DFT results

BEEF-vdW gives ordered Hf0.6Ti0.4SSe (Cm) (-3% biaxial strain in the (010) plane, other dimensions held) (remark: doubtful: the gap is so narrow that the bands may be crossed or inverted) a theoretical band gap of 0.02 eV.